First-principles data

Lu2Ge2O7 [P-1], Sb on Ge's site, site 2i at 0.23 0.94 0.35
functional: r2SCAN with HSE06 band edges
zero-phonon energy for hole capture at a centre of charge -1: 3.26 eV
reorganisation energy λ for hole capture by a centre of charge -1: 1.81 eV
mean phonon energy ħω for hole capture at q = -1: 33 meV
HR factor S, lower limit (h⁺ capture, charge state -1): 54.3
photoluminescence peak energy for radiative recombination of a valence-band hole with the defect in charge state -1: 1.45 eV

AlScBa$_{2}$O$_{5}$ [Cm, no. 8]
functional: r2SCAN
average electronic dielectric constant: 3.72

ordered Hf$_{2}$CSe$_{0.5}$S$_{0.5}$ [P-6m2, no. 187]
functional: r2SCAN
D(E$_{F}$) with spin-orbit interaction: 0.14 per eV per atom

CH10AlFN2O6P2 [Cmcm], S on N's site, in equilibrium with the phases into which the crystal would decompose
functional: r2SCAN+rVV10 with HSE06 band edges
formation energy with the Fermi level at midgap: 2.31 eV

CsRbV2Cl8 [R-3]
functional: r2SCAN+U+rVV10
Cs-site V$_{zz}$: -6.17 ×10²¹ V/m²
EFG asymmetry (Cs): 0.00
modulus of the cesium nuclear quadrupole coupling e²Qq/h: 0.512 MHz
Cs NQR frequency ν$_{NQR}$ (highest line): 0.110 MHz
Rb-site V$_{zz}$: 0.78 ×10²¹ V/m²
EFG asymmetry (Rb): 0.00

Zr2InC MAX phase [P63/mmc]
functional: r2SCAN
remark: metallic, and in good metals electrons carry most of the heat
electronic part of the thermal conductivity at room temperature derived from the electrical resistivity via the W–F law: 48 W/m·K
B/G ratio: 1.43
longitudinal sound velocity: 5.93 km s⁻¹
transverse speed of sound: 3.57 km s⁻¹
mean sound velocity v$_{m}$: 3.95 km s⁻¹
θ$_{D}$: 445 K
minimum phonon thermal conductivity: 1.0 W/m·K

tetragonal barium tungstate, Lu atom occupying a Ba lattice site, 1 in every 4 substituted
functional: PBEsol
unit cell dimension a: 5.463 Å
c-axis length: 11.89 Å
average bond length at the dopant site (8 nearest neighbors): 2.392 Å
lattice volume change on a per-atom basis: -10.02 %

Ba2OsH6 [Fm-3m], holes
functional: r2SCAN+SOC
thermopower S with 1e+18 carriers/cm³ at 900 K: 779 μV K⁻¹
thermopower S with 1e+19 carriers/cm³ at 900 K: 580 μV K⁻¹
thermopower S with 1e+20 carriers/cm³ at 900 K: 382 μV K⁻¹
thermopower S with 1e+21 carriers/cm³ at 900 K: 185 μV K⁻¹

PtPd$_{2}$V$_{3}$ [P4/mmm, no. 123]
functional: MACE-MPA-0 (machine-learned potential)
elastic constant C$_{44}$: 112.1 GPa
ν (Hill average): 0.300
polycrystalline longitudinal elastic wave velocity v$_{l}$: 5.384 km s⁻¹
transverse wave speed c$_{T}$ in a polycrystalline solid: 2.876 km s⁻¹
elastic-constant Debye temperature T$_{D}$: 394.7 K

CrAuO$_{2}$ [R-3m, no. 166]
functional: r2SCAN+U
Cr-site V$_{zz}$: 2.34 ×10²¹ V/m²
EFG asymmetry (Cr): 0.00
modulus of the chromium nuclear quadrupole coupling e²Qq/h: 8.50 MHz
Cr NQR frequency ν$_{NQR}$ (highest line): 4.25 MHz
O-site V$_{zz}$: 5.49 ×10²¹ V/m²
EFG asymmetry (O): 0.00

Mn$_{6}$SSe$_{4}$Te [P3m1, no. 156]
functional: PBEsol
crystal density: 4.468 g/cc
average nearest-neighbor distance: 2.498 Å
unit cell dimension a: 4.135 Å
c-axis length: 20.21 Å
avg. NN distance at the Mn site (4 neighbors): 2.534 Å

NaKSO$_{4}$(01-12) surface [P-3m1, no. 164], 2 O termination above O, from the bulk band edges
functional: HSE06
E$_{vac}$ − E$_{CBM}$: -0.76 eV